{"compound": "GaZn2AgSe4", "space_group": "I-42m, No. 121", "system": "Ga vacancy defect (VGa)", "method": "r2SCAN with HSE06 band edges", "remark": "further charges may be stable", "unpaired electrons (charge +1)": 0.00, "unpaired electrons (charge 0)": 1, "unpaired electrons (charge -1)": 2, "unpaired electrons (charge -2)": 1, "unpaired electrons (charge -3)": 0.00}
{"compound": "ordered ZnSe0.5S0.5", "space_group": "P3m1, No. 156", "system": "Se self-interstitial (Se(i))", "method": "r2SCAN with HSE06 band edges", "unpaired electrons (charge +1)": 1, "unpaired electrons (charge 0)": 0.00, "unpaired electrons (charge -2)": 0.00}
{"compound": "WSc2O6", "space_group": "P42/mnm, No. 136", "system": "W self-interstitial (W(i))", "method": "r2SCAN with HSE06 band edges", "remark": "further charges may be stable", "unpaired electrons (charge +6)": 0.00, "unpaired electrons (charge +4)": 0.00, "unpaired electrons (charge +2)": 0.00, "unpaired electrons (charge +1)": 1, "unpaired electrons (charge 0)": 0.00}
{"compound": "Fr2ZrW3O12", "space_group": "C2", "system": "Al on Zr's site", "method": "r2SCAN with HSE06 band edges", "remark": "further charges may be stable", "unpaired electrons (charge +2)": 1, "unpaired electrons (charge -1)": 0.00}
{"compound": "ordered ZnTe0.75Se0.25", "space_group": "P-43m, No. 215", "system": "Co substituting for Zn (CoZn)", "method": "r2SCAN+rVV10 with HSE06 band edges", "unpaired electrons (charge 0)": 3, "unpaired electrons (charge -1)": 2}
{"compound": "AuOF", "space_group": "R-3, No. 148", "system": "S substituting for F (SF)", "method": "r2SCAN with HSE06 band edges", "unpaired electrons (charge +1)": 2, "unpaired electrons (charge 0)": 1, "unpaired electrons (charge -1)": 0.00}
{"compound": "Tb2BaS4", "space_group": "Pnma, No. 62", "system": "N substituting for S (NS), multiplicity 4, Wyckoff letter c, fractional position 0.08, 0.25, 0.58", "method": "r2SCAN+rVV10 with HSE06 band edges", "remark": "further charges may be stable", "unpaired electrons (charge +2)": 1, "unpaired electrons (charge -1)": 0.00}
{"compound": "Ca3Ga2P4", "space_group": "C2/c", "system": "Ga on P's site, site 8f at 0.11 0.33 0.48", "method": "r2SCAN with HSE06 band edges", "unpaired electrons (charge +2)": 0.00, "unpaired electrons (charge +1)": 1, "unpaired electrons (charge 0)": 0.00, "unpaired electrons (charge -1)": 1, "unpaired electrons (charge -2)": 0.00}
{"compound": "2H delafossite silver cobaltite", "system": "O self-interstitial (O(i))", "method": "r2SCAN with HSE06 band edges", "remark": "further charges may be stable", "unpaired electrons (charge 0)": 0.00, "unpaired electrons (charge -1)": 1}
{"compound": "Sn2Al2Ca2O9", "space_group": "Pbcn, No. 60", "system": "Sb substituting for Sn (SbSn)", "method": "r2SCAN with HSE06 band edges", "unpaired electrons (charge +1)": 0.00, "unpaired electrons (charge 0)": 1, "unpaired electrons (charge -1)": 0.00}
{"compound": "monocalcium silicate-walstromite", "system": "Li substituting for Ca (LiCa), on the 2i (0.41, 0.77, 0.35) site", "method": "r2SCAN with HSE06 band edges", "unpaired electrons (charge +1)": 0.00, "unpaired electrons (charge 0)": 1, "unpaired electrons (charge -1)": 0.00}
{"compound": "CdCuAgSiS4", "space_group": "I-4, No. 82", "system": "In substituting for Cd (InCd)", "method": "r2SCAN with HSE06 band edges", "unpaired electrons (charge +1)": 0.00, "unpaired electrons (charge 0)": 1, "unpaired electrons (charge -1)": 0.00}